First-principles data

According to r2SCAN+rVV10 with HSE06 band edges, MgV2O6 (10-1) on top of FeBO3 (10-14), coincidence cell 2 has a valence band offset (film relative to the substrate) of -0.214 eV and a conduction band offset (film relative to the substrate) of 0.0344 eV.